Computed values

FeCo4Ga3 in P4/mmm, no. 123 | MACE-MPA-0 (machine-learned potential) | unit-cell volume 95.37 Å³ | number of formula units Z 1
anti-ReO3-type sodium nitride | CHGNet 0.3.0 (machine-learned potential) | unit-cell volume 104.2 Å³ | number of atoms in the cell 4
NbO2 in R3m | HSE06+D3(BJ) | unit-cell volume (hexagonal axes) 106.1 Å³ | number of formula units Z 3
cobalt(II) telluride (CoTe) in P6_3/mmc, no. 194 | vdW-DF-cx | unit-cell volume (Z = 2) 69.88 Å³
TaWC2 in R-3m, no. 166 | PET-OMAD-S (machine-learned potential) | unit-cell volume (hexagonal axes, Z = 3) 127.1 Å³ | volume per atom 10.59 Å³
barium metavanadate (BaV2O6) in C2/m, no. 12 | DFT (PBEsol) | unit-cell volume 321.8 Å³ | number of formula units Z 2 | volume per atom 17.88 Å³
Mo4SSeTe6 in Pm, no. 6 | r2SCAN+D3(BJ) | unit-cell volume 284.4 Å³ | number of atoms in the cell 12
AuHgGe8 in C222, no. 21 | SevenNet-l3i5 (machine-learned potential) | unit-cell volume (20 atoms) 420.2 Å³